Calculated properties

compound & space group & functional & result \\
\hline
trigonal VW$_{3}$S$_{3}$Se$_{5}$ & P3m1 & r²SCAN+D3(BJ) & unit cell volume 233.3 Å³; number of formula units Z 1 \\
tetragonal PtNi$_{3}$Ge$_{2}$Si$_{2}$ & P4mm & r2SCAN & unit cell volume 104.2 Å³; number of formula units Z 1 \\
SiGe & R-3m & PBE & unit cell volume (hexagonal axes) 265.0 Å³; number of formula units Z 6 \\
Sr3As2O6 & R-3m & r2SCAN & unit cell volume (hexagonal axes, 33 atoms) 523.7 Å³ \\
orthorhombic Zr$_{3}$Cu$_{4}$Si$_{4}$ & Immm & r2SCAN & unit cell volume (22 atoms) 326.7 Å³ \\
NbTaC2 & P4/nmm & PBEsol & unit cell volume 87.81 Å³; number of atoms in the cell 8 \\
monoclinic Ag$_{2}$HgGeTe$_{2}$S$_{2}$ & C2 & r2SCAN & unit cell volume (Z = 2) 439.7 Å³ \\
Zr4P2Te3 & P-3m1 & r²SCAN+rVV10 & unit cell volume 213.2 Å³; number of formula units Z 1 \\
TiCu2Al & F-43m & HISS & unit cell volume (16 atoms) 217.5 Å³; volume per atom 13.59 Å³ \\
Sr2Ga7Ge & P-4m2 & r²SCAN+rVV10 & unit cell volume (10 atoms) 209.0 Å³; volume per atom 20.90 Å³ \\
Ti2CoSi & F-43m & PBE & unit cell volume (16 atoms) 218.2 Å³; volume per atom 13.64 Å³ \\
Cs2Ni(CN)4 & C2/m & r2SCAN & unit cell volume 511.9 Å³; number of atoms in the cell 22 \\